triclinic S28 Sn5 Y12 (P1, no. 1) by r²SCAN+rVV10 → unit cell volume (45 atoms) 998.6 Å³, volume per atom 22.19 Å³
monoclinic Cs3 F6 La1 (P2$_1$/c, no. 14) by r2SCAN meta-GGA → unit cell volume (Z = 2) 509.2 Å³